Computed values

crystal	space group	method	magnetic moment [μB/formula unit]
Cd2Ge2AsP3	C2	DFT (r2SCAN)	0.00
rutile nickel(II) fluoride	P4$_{2}$/mnm	optB86b-vdW	0.00